Computed values

When In4Al3P6As in Cm is calculated with r2SCAN, the hole mass (harmonic mean over directions) is 0.267 m_e.